DFT results

crystal, space group, case, theory, remark, result
AgZn3Ga12, C2/m, -, r2SCAN, -, "electrons per atom (filled shells, Ga 4p) 2.1; band centre from the Fermi level (filled shells, Ga 4p) -4.14 eV"
vanadium carbide V₈C₇, P4₃32, "paired C-on-V and V-on-C antisites, charge: 0", r2SCAN, "ends as another defect, in which an exchanged atom lies far from the site that it was given", energy to exchange two nearby atoms 9.02 eV
Co-Au-Ga compound Co₄AuGa₅, P4/mmm, -, PBEsol, -, net moment 0.00 μB/atom
scandium indium sulfide Sc₃InS₆, R3, -, HSE06, -, energy of formation -1.74 eV/atom
ordered Ga₁.₇₅Al₀.₂₅O₃, P1̄, "(110) surface plane, Ga₃AlO₈-terminated, with 4 Ga beneath, from the bulk band edges", r2SCAN, -, surface electron affinity 3.95 eV
HgSnPo, P4/nmm, -, r2SCAN+rVV10, -, volume 31.2 Å³/atom
Ni-Zn compound NiZn₃, I4/mmm, -, r2SCAN, -, reflectance at 589 nm 53.99 %; refractive index at 589 nm 3.367; extinction coefficient at 589 nm 3.194; refractive index at 193 nm 0.714; extinction coefficient at 193 nm 2.063
Sr2Sn, Pnma, at 600 K, r2SCAN, -, frequency below which heat is carried in 100 nm grains (50%) 37 cm-1; frequency below which heat is carried in 100 nm grains (90%) 92 cm-1
β-quartz beryllium difluoride, -, -, r2SCAN, -, hole mass (in the ab plane) 13 m_e; hole mass (along c) 5.7 m_e
Ca-Y-Pt compound CaY₄Pt₅, P4/mmm, -, r2SCAN, -, mean Bader charge (Ca) 1.38 e; mean Bader charge (Y) 1.75 e; mean Bader charge (Pt) -1.68 e
VPN₃, Amm2, -, r2SCAN, -, colour CIELAB (L*) 60; colour CIELAB (a*) 0.00; colour CIELAB (b*) 1; colour CIELAB (C*) 1
Eu-Pt-In compound EuPt₄In, F4̄3m, -, r2SCAN, -, plasma frequency 3.49 eV; rms Fermi velocity 4.04 ×10⁵ m/s; resistivity times mean free path 17.7 ×10⁻¹⁶ Ω m²; spin polarisation of current -3 %
36H-SiC, P3m1, -, r2SCAN, -, lowest optical phonon at the zone centre (negative if imaginary) 27.07 cm⁻¹
Ti3P-type La3Ge, P42/n, -, r2SCAN, -, states at the Fermi level 0.76 per eV per atom
amorphous Ta-Si-O (cation ratio Ta:Si = 70:30), -, -, r2SCAN with HSE06's shift, a learned potential made the glass, theoretical Tauc gap 4.929 eV; refractive index at 633 nm 1.929
Tl2HgSnTe4, I-42m, -, r2SCAN+rVV10, -, energy above hull 0.0 meV/atom; cohesive energy 2.66 eV/atom; density 7.90 g/cm³; formation energy with spin-orbit coupling -0.262 eV/atom
lanthanum iron phosphide LaFeP, P4/nmm, -, r2SCAN+rVV10, -, mean Bader charge (La) 1.12 e; mean Bader charge (Fe) 0.12 e; mean Bader charge (P) -1.24 e
barium lead copper fluoride BaPbCu₂F₈, I422, -, r2SCAN, -, mean electron mass 48.00 m_e
sodium ytterbium chloride Na₃YbCl₆, R3, -, r2SCAN+rVV10 shifted to the HSE06 gap, -, refractive index at long wavelengths 1.60; electronic permittivity 2.55; refractive index at 589 nm 1.62; birefringence at long wavelengths 0.007; birefringence at 589 nm 0.010; Abbe number 34
RbLi₂BrCl₂, Immm, -0.8% uniaxial strain parallel to [010], HSE06+BSE, -, binding energy of the lowest direct exciton 0.880 eV; energy of the lowest bright exciton 5.264 eV; refractive index at 589 nm with excitons 1.829
scandium indium sulfide ScInS₂, R3m, electrons in the conduction band, r2SCAN+SOC, "The undoped crystal's own electrons and holes change the coefficient by 10 μV/K or more up to 10¹⁸ per cm³ at 600 K and up to 10¹⁹ at 900 K, and the second set's often at heavier doping and lower temperature too. Those values hang on the gap, and on giving electrons and holes the same relaxation time. r2SCAN usually makes a gap too narrow. HSE06 gives these bands a gap of 0.88 eV", Seebeck coefficient at 300 K (doping 1e+18 per cm³) -525 μV/K; Seebeck coefficient at 300 K (doping 1e+19 per cm³) -329 μV/K; Seebeck coefficient at 300 K (doping 1e+20 per cm³) -148 μV/K; Seebeck coefficient at 300 K (doping 1e+21 per cm³) -52 μV/K
potassium copper manganese bromide K₂CuMnBr₆, I4/m, -, r2SCAN+U+rVV10, -, mean Bader charge (K) 0.87 e; mean Bader charge (Cu) 0.82 e; mean Bader charge (Mn) 1.36 e; mean Bader charge (Br) -0.65 e
amorphous Si₃₅.₈O₄₉.₄N₁₄.₈, -, -, r2SCAN+rVV10, a learned potential made the glass; the cells have voids, density 2.48 g/cm³
Sr₂NiPoO₆, C2/m, -, r2SCAN+U, -, quadrupole coupling size (Ni) 0.623 MHz; highest NQR line (Ni) 0.328 MHz; field gradient Vzz (Po) 1.84 ×10²¹ V/m²; field gradient's asymmetry (Po) 0.41